Simulation summary

La₂SbTe [Pmmn] by r²SCAN+rVV10 → reflectance at a wavelength of 450 nm 32 %, reflectance at a wavelength of 550 nm 31 %, reflectance at a wavelength of 633 nm 28 %, reflectance at a wavelength of 650 nm 28 %
Ca₂Rh₄PdSb₃ [P4̄m2] by DFT (r2SCAN) → hyperbolic spectral bandwidth Δ(ħω) 0.00 eV, mean interband ε″ (800–2500 nm) 33
Ba₂BiInS₅ [Cmc2₁], In monovacancy (V_In), defect formation energy minimized over growth conditions by r²SCAN+rVV10 with HSE06 band edges (remark: further charges may be stable) → formation energy with the Fermi level at midgap 1.29 eV
Zn₃GaAlS₆ [R3m] by DFT (PBEsol) → calculated energy gap 0.00 eV